## tetragonal Cu₂AlBO₄ (space group I4̄)
vdW-DF2 results
calculated band gap Eg: 0.36 eV

## RbBaF6 (space group Pm-3)
HSE06 results
calculated band gap Eg: 4.41 eV

## tetragonal Pt₆InSb (space group P4/mmm)
r2SCAN results
calculated band gap Eg: 0.00 eV

## tetragonal Ag₃SbO₄ (space group P4₁22), without spin polarization
HSE06 results
calculated band gap Eg: 1.20 eV